strontium gold germanide SrAuGe3 in I4mm
functional: DFT-PBE
total magnetic moment per formula unit: 0.00 μB

Cu2ScSe3 in C2/m
functional: DFT-r2SCAN
total spin moment: 0.00 μB per formula unit

RbCaI3 in Pnma
functional: DFT-r2SCAN
net magnetic moment: 0.00 μB/formula unit

LiFeSn2O6 in C2/c
functional: LDA+U
remark: not the ground state
total spin moment per formula unit: 5.0 μB

calcium iron silicide CaFe2Si2 in Fmmm
functional: DFT-PBEsol
remark: another spin order may be lower
total magnetic moment: 1.36 μB per formula unit

tantalum niobium vanadium sulfide Ta3Nb2V2S2 in I4/mmm
functional: DFT-r2SCAN
remark: the magnetic order is undecided
total magnetic moment: 0.00 μB/formula unit

LaCoO2Te in Pmm2
functional: DFT-r2SCAN
remark: another spin order may be lower
magnetic moment: 2.81 μB/formula unit

scandium thorium nitride Sc2Th3N6 in R-3c
functional: HSEsol
total spin moment per formula unit: 0.00 μB

VNi2Ir8 intermetallic in C2/m
functional: DFT-r2SCAN
total spin moment: 0.00 μB per formula unit

Mg2VO3 in C2/m
functional: DFT-PBEsol
magnetic moment per formula unit: 0.00 μB

NiZnGeO4 in Pnma
functional: PBE+U
total magnetic moment per formula unit: 0.00 μB

gallium tin tantalum sulfide GaSnTaS5 in P-1
functional: r2SCAN+rVV10
total spin moment: 0.00 μB per formula unit

strontium manganese nickel phosphide SrMn3Ni6P5 in P63/mmc
functional: DFT-PBE
magnetic moment: 0.00 μB per formula unit

GdS2 in P21/c
functional: HISS
remark: other calculations of this phase find no net moment
magnetic moment: 7.00 μB/formula unit

ScCu4Ag in F-43m
functional: DFT-r2SCAN
net moment: 0.00 μB/formula unit

CsSnGeSiP3 in C2/m
functional: r2SCAN+rVV10
net magnetic moment: 0.00 μB per formula unit

spinel magnesium thioaluminate
functional: DFT-r2SCAN
magnetic moment per formula unit: 0.00 μB

SrPtZn intermetallic in Pnma
functional: DFT-r2SCAN
magnetic moment: 0.00 μB/formula unit

BaAgBi in P-6m2
functional: DFT-r2SCAN
net moment per formula unit: 0.00 μB

cadmium zinc telluride CdZnTe2 in I-42d
functional: r2SCANh
total spin moment: 0.00 μB/formula unit

lanthanum iron bromide LaFeBr in P-3m1
functional: r2SCAN+rVV10
remark: the magnetic order is undecided
net moment per formula unit: 1.51 μB

Co7Ni8Ga in Cmmm
functional: DFT-r2SCAN
magnetic moment per formula unit: 17.70 μB

hafnium tantalum iron antimonide HfTa2Fe3Sb3 in Imm2
functional: DFT-r2SCAN
magnetic moment: 0.00 μB per formula unit

zirconium titanium germanide Zr3Ti2Ge3 in P63/mcm
functional: r2SCAN+rVV10
total spin moment: 0.00 μB/formula unit

calcite-type vanadium(III) borate
functional: DFT-HSE06
net magnetisation per formula unit: 2.0 Bohr magnetons

iron silicide Fe11Si in Cmmm
functional: DFT-r2SCAN
total spin moment per formula unit: 27.84 μB

V2Si2O7 in Fd-3m
functional: DFT-HSE06
remark: the magnetic order is undecided
magnetic moment: 4.00 μB per formula unit

HgAs2 in Pna21
functional: r2SCAN+rVV10
magnetic moment per formula unit: 0.00 μB

titanium manganese iron silicide Ti6MnFe14Si7 in R-3
functional: DFT-r2SCAN
net magnetisation per formula unit: 3.02 Bohr magnetons

Sn2SiS4 in P21
functional: r2SCAN+rVV10
magnetic moment: 0.00 μB/formula unit

lanthanum cerium bromide LaCeBr6 in Amm2
functional: r2SCAN+rVV10
magnetic moment per formula unit: 0.00 μB

ZnCl2 in P42/nmc
functional: DFT-r2SCAN
net magnetisation per formula unit: 0.00 Bohr magnetons